RPBE gives the DyRu3B2 (10-10) surface (#191) a barrier to splitting gaseous N2 in RPBE of 0.51 eV, a barrier to splitting adsorbed N2 in RPBE of 1.68 eV, a transition-state energy for splitting N2 in RPBE of 0.51 eV, an adsorption energy of whole N2 in RPBE of -1.17 eV and an energy of N2's fragments side by side in RPBE of -1.03 eV.